Computed values

With HSE06, we obtain for the magnesium zinc telluride Mg<sub>3</sub>ZnTe<sub>4</sub> (space group P-43m) a volume of the conventional unit cell of 260.2 Å³ and a number of formula units Z of 1.
With PBEsol, we obtain for RuPdZn<sub>2</sub> intermetallic (space group P4/mmm) a cell volume V (Z = 1) of 53.58 Å³ and a volume per atom of 13.40 Å³.
Calculations on Ba2Bi2O7 (space group Imma) with r²SCAN yield a cell volume V of 722.9 Å³, a number of atoms in the cell of 44 and a volume per atom of 16.43 Å³.
With HSE06, we obtain for CrAl<sub>3</sub> intermetallic (space group I4/mmm) a unit cell volume of 122.1 Å³ and a number of formula units Z of 2.
With r²SCAN+rVV10, we obtain for the lithium zinc scandium sulfide LiZn<sub>2</sub>ScS<sub>4</sub> (space group Pmn2<sub>1</sub>) a cell volume V (16 atoms) of 333.0 Å³.
With PBEsol, we obtain for Mg<sub>6</sub>CoNi<sub>2</sub> intermetallic (space group P2) a unit cell volume (18 atoms) of 299.1 Å³.
With PET-OMAD-S (machine-learned potential), we obtain for HfZrTi2O8 (space group I-4) a cell volume of 252.2 Å³ and a number of formula units Z of 2.
Calculations on Ca8HgGe15O40 (space group P1) with r²SCANh yield a volume of the conventional unit cell of 701.4 Å³ and a number of formula units Z of 1.
With r²SCAN+D4, we obtain for H2SiO (space group Cmcm) a unit-cell volume (Z = 4) of 190.6 Å³.
Calculations on HfZr<sub>3</sub>Bi<sub>4</sub> intermetallic (space group Pmmn) with r²SCAN+rVV10 yield a cell volume of 404.3 Å³ and a number of formula units Z of 2.
Calculations on cobalt monophosphide (space group I4<sub>1</sub>md) with PBEsol yield a conventional cell volume (8 atoms) of 91.71 Å³.
With PBEsol, we obtain for Nb<sub>4</sub>MoIr<sub>3</sub> intermetallic (space group I4/mmm) a unit cell volume of 256.3 Å³ and a number of formula units Z of 2.